## Cr5Mn2O12 [P-1]
r²SCAN+U results
remark: the magnetic order is undecided
net moment: 17.00 μB/formula unit

## YCu2ScTeSe3 [Pm]
HSE06 hybrid DFT results
total magnetic moment: 0.00 μB/formula unit

## AuTa2N [P-3m1]
r2SCAN meta-GGA results
total magnetic moment per formula unit: 0.00 μB

## Mn4P2O9 [Pnma]
GGA-PBEsol results
remark: another spin order may be lower
total magnetic moment: 20.00 μB per formula unit

## AlAgSiO4 [R-3m]
r²SCAN+rVV10 results
total magnetic moment per formula unit: 0.00 μB

## Ba2LiC3F [P4/mbm]
r2SCAN meta-GGA results
total spin moment: 0.00 μB per formula unit

## monoclinic WZnO4
r²SCAN+rVV10 results
net magnetic moment: 0.00 μB per formula unit

## GeCl4 [P21/c]
vdW-DF-cx results
total magnetic moment: 0.00 μB per formula unit

## CrFeIr2 [P2/m]
r2SCAN meta-GGA results
remark: doubtful; another spin order may be lower
net magnetic moment: 1.31 μB/formula unit

## Heusler GaMnIr2
r2SCAN meta-GGA results
total magnetic moment: 0.00 μB per formula unit

## CsCrF5 [Pmc21]
PBE+U results
magnetic moment per formula unit: 0.00 μB

## MnFe4F15 [C2]
r²SCAN+U results
total magnetic moment: 0.00 μB per formula unit

## Al2PtZn2IrMn2 [P-4m2]
r2SCAN meta-GGA results
remark: another spin order may be lower
total magnetic moment: 7.57 μB/formula unit

## C16H34Cu2N8O2PtS4 [P-1]
r²SCAN+rVV10 results
net magnetic moment: 2.00 μB/formula unit

## GaZnPt2 [P4/mmm]
optB86b-vdW results
total magnetic moment per formula unit: 0.00 μB

## Ga12HgCs4Sb6P4 [I-43m]
HSE06 hybrid DFT results
magnetic moment: 0.00 μB/formula unit